Simulation summary

## CoInSn (space group Fddd), 3d core orbital of indium, reference: indium, in space group 139
DFT (r2SCAN) results
binding energy relative to the Fermi level: 443.82 eV
core-level shift (CLS): -0.08 eV
initial-state core-level shift: -0.12 eV
final-state contribution to the core-level shift: 0.04 eV

## tetragonal Fe2B (space group I4/mcm), B 1s core level, reference: ZrB2, in space group 191
DFT (r2SCAN) results
binding energy relative to the Fermi level: 188.04 eV
core-level shift (CLS): 0.14 eV
initial-state core-level shift: 0.45 eV
final-state contribution to the core-level shift: -0.31 eV

## D0a Cu$_3$Al, 2p core orbital of copper, reference: copper, in space group 225
DFT (r2SCAN) results
binding energy relative to the Fermi level: 933.34 eV
core-level shift (CLS): 0.64 eV
initial-state core-level shift: 0.65 eV
final-state contribution to the core-level shift: -0.01 eV

## Cr$_2$GaC (space group P6$_3$/mmc), 1s core orbital of carbon, reference: graphite, in space group 194
DFT (r2SCAN) results
binding energy relative to the Fermi level: 282.41 eV
core-level shift (CLS): -1.99 eV
initial-state core-level shift: -0.74 eV
final-state contribution to the core-level shift: -1.24 eV